First-principles data

Calculations on Fr2OsBrClF4 (Fmm2) with DFT-r2SCAN yield a formation energy per atom of -2.09 eV per atom.
With rev-vdW-DF2, we obtain for rhombohedral Sb2Se3 (#166) a formation energy per atom of -0.26 eV per atom. Experiment gives Sb2Se3 (Pnma) a formation enthalpy of -128.7 kJ/mol (298.15 K).
Calculations on monoclinic Mg6Cd2Zn4Te3S9 (#6) with DFT-r2SCAN (remark: doubtful: it includes the strain energy of another functional's geometry) yield a formation energy per atom of -1.07 eV per atom.
Calculations on tetragonal Ba4LiZn (#123) with DFT-PBEsol yield a formation energy per atom of -0.04 eV per atom.